Within DFT (r2SCAN), MoNi$_{4}$Ru (Cmcm) is found to have a states at the Fermi level of 0.70 per eV per atom.

Mg6ZnBi (Amm2) was studied in DFT (r2SCAN), where its states at the Fermi level equals 0.35 per eV per atom.

CIrLa$_{2}$Zn (P4/mmm) was studied in DFT (r2SCAN), where its states at the Fermi level equals 0.59 per eV per atom.

CoPt$_{2}$Zr (P4/mmm) was studied in DFT (r2SCAN), where its states at the Fermi level equals 0.26 per eV per atom.

Within DFT (r2SCAN), MnNb$_{3}$ (Cmcm) is found to have a states at the Fermi level of 0.87 per eV per atom.

Within DFT (r2SCAN), MgNi (Pm$\bar{3}$m) is found to have a states at the Fermi level of 0.31 per eV per atom.

Hf$_{2}$ScZr (R3m) was studied in DFT (r2SCAN), where its states at the Fermi level equals 1.31 per eV per atom.

Cu$_{4}$Zr (I4/m) was studied in DFT (r2SCAN), where its states at the Fermi level equals 0.43 per eV per atom.

C$_{3}$In$_{3}$Ti$_{2}$V$_{4}$ (C2/c) was studied in DFT (r2SCAN), where its states at the Fermi level equals 0.59 per eV per atom.

Within DFT (r2SCAN), PtInTe (Pca21) is found to have a states at the Fermi level of 0.58 per eV per atom.

Within DFT (r2SCAN), Cr$_{2}$V$_{5}$W$_{2}$ (P$\bar{1}$) is found to have a states at the Fermi level of 0.89 per eV per atom.

Within DFT (r2SCAN), Ni9Ge2Sb (P4/mmm) is found to have a states at the Fermi level of 0.32 per eV per atom.

Within DFT (r2SCAN), La$_{5}$Ru$_{3}$Zn$_{2}$ (I2$_{1}$3) is found to have a states at the Fermi level of 0.45 per eV per atom.

Within DFT (r2SCAN), Hf$_{5}$Ru$_{6}$Sn (Immm) is found to have a states at the Fermi level of 0.076 per eV per atom.

Within DFT (r2SCAN), Ir$_{6}$RuTi (P4/mmm) is found to have a states at the Fermi level of 0.79 per eV per atom.

AlBa$_{2}$Ga$_{4}$Ge$_{3}$ (P$\bar{4}$m2) was studied in DFT (r2SCAN), where its states at the Fermi level equals 0.32 per eV per atom.